DFT results

With DFT-r2SCAN, we obtain for Rh$_3$In in Pm-3m a net moment of 0.0 μB per atom.
With DFT-r2SCAN, we obtain for Ni$_6$IrAl$_6$Si$_2$ in R3m a net moment of 0.0 μB per atom.
With r2SCAN+U, we obtain for Cs$_3$RbPu$_2$Br$_9$ in C2/m a net moment of 0.7 μB per atom.
Calculations on Mg$_3$HfIr$_4$ in P4/mmm with DFT-r2SCAN yield a net moment of 0.0 μB per atom.
Calculations on Na$_6$Ta$_4$O$_{13}$ in P2$_1$ with DFT-HSE06 yield a net moment of 0.0 μB per atom.
Calculations on LiH in F-43m with DFT-r2SCAN yield a net moment of 0.0 μB per atom.
Calculations on Sr$_5$V$_6$O$_{18}$ in Cmmm with DFT-r2SCAN yield a net moment of 0.0 μB per atom.
With DFT-r2SCAN, we obtain for Gd$_3$S$_2$F$_4$ in I4/mmm (uniaxial [001] strain of -1.5%) a net moment of 2.3 μB per atom.